GaAl7 [Fm-3m] was studied in r2SCAN meta-GGA, where its E_above_hull equals 29 meV atom⁻¹, its cohesive energy of the solid equals 3.47 eV atom⁻¹, its density of states at the Fermi level equals 0.41 per eV per atom, its bare Sommerfeld coefficient equals 7.76 mJ/(mol K²) and its crystallographic density Dx equals 3.36 g/cm³.
Au4In3Ge [Pmm2] was studied in r2SCAN meta-GGA, where its E_above_hull equals 57 meV atom⁻¹, its cohesive energy of the solid equals 3.25 eV atom⁻¹, its density of states at the Fermi level equals 0.29 per eV per atom, its bare Sommerfeld coefficient equals 5.44 mJ/(mol K²), its crystallographic density Dx equals 12.21 g/cm³ and its energy of formation including the spin-orbit interaction equals -0.158 eV atom⁻¹.